When n-type carriers in Li3AuS2 (space group #72) is calculated with HSE06 + spin-orbit coupling, the peak thermoelectric power factor per relaxation time at room temperature is 5.3 ×10¹⁰ W/(m K² s), the peak thermoelectric power factor per relaxation time at 600 K is 15 ×10¹⁰ W/(m K² s) and the peak thermoelectric power factor per relaxation time at 900 K is 25 ×10¹⁰ W/(m K² s).
When n-type carriers in BaBi2F8 (space group #12) is calculated with r²SCAN + spin-orbit coupling, the peak thermoelectric power factor per relaxation time at room temperature is 12 ×10¹⁰ W/(m K² s), the peak thermoelectric power factor per relaxation time at 600 K is 19 ×10¹⁰ W/(m K² s) and the peak thermoelectric power factor per relaxation time at 900 K is 22 ×10¹⁰ W/(m K² s).
We ran HSE06 + spin-orbit coupling on n-type carriers in Cu2HgGeTeSe3 (space group #8) and found that its largest ratio of power factor to scattering time at room temperature with a thermopower of at least 100 μV/K in magnitude is 1.7 ×10¹⁰ W/(m K² s), its largest ratio of power factor to scattering time at 600 K with a thermopower of at least 100 μV/K in magnitude is 7.2 ×10¹⁰ W/(m K² s) and its largest ratio of power factor to scattering time at 900 K with a thermopower of at least 100 μV/K in magnitude is 16 ×10¹⁰ W/(m K² s).
When n-type carriers in calcium carbonate (space group #150) is calculated with HSE06 + spin-orbit coupling, the largest ratio of power factor to scattering time at room temperature with a thermopower of at least 100 μV/K in magnitude is 5.6 ×10¹⁰ W/(m K² s).
When n-type carriers in Ag3InGa2Se6 (space group #82) is calculated with r²SCAN + spin-orbit coupling (remark: The undoped crystal's own electrons and holes change the coefficient by 10 μV/K or more up to 10¹⁸ per cm³ at 900 K, and the second set's often at heavier doping and lower temperature too. Those values hang on the gap, and on giving electrons and holes the same relaxation time. r2SCAN usually makes a gap too narrow. HSE06 gives these bands a gap of 1.21 eV), the peak thermoelectric power factor per relaxation time at room temperature is 1.2 ×10¹⁰ W/(m K² s), the peak thermoelectric power factor per relaxation time at 600 K is 3.2 ×10¹⁰ W/(m K² s) and the peak thermoelectric power factor per relaxation time at 900 K is 5.8 ×10¹⁰ W/(m K² s).
We ran HSE06 + spin-orbit coupling on n-type carriers in orthorhombic perovskite strontium zirconium trioxide (space group #62) and found that its peak thermoelectric power factor per relaxation time at room temperature is 13 ×10¹⁰ W/(m K² s), its peak thermoelectric power factor per relaxation time at 600 K is 43 ×10¹⁰ W/(m K² s) and its peak thermoelectric power factor per relaxation time at 900 K is 76 ×10¹⁰ W/(m K² s).
We ran HSE06 + spin-orbit coupling on n-type carriers in Y3Si6N11 (space group #100) and found that its peak thermoelectric power factor per relaxation time at room temperature is 11 ×10¹⁰ W/(m K² s), its peak thermoelectric power factor per relaxation time at 600 K is 15 ×10¹⁰ W/(m K² s) and its peak thermoelectric power factor per relaxation time at 900 K is 15 ×10¹⁰ W/(m K² s).
When p-type conduction in ilmenite cadmium metastannate (space group #148) is calculated with r²SCAN + spin-orbit coupling, the peak thermoelectric power factor per relaxation time at room temperature is 33 ×10¹⁰ W/(m K² s), the peak thermoelectric power factor per relaxation time at 600 K is 38 ×10¹⁰ W/(m K² s) and the peak thermoelectric power factor per relaxation time at 900 K is 40 ×10¹⁰ W/(m K² s).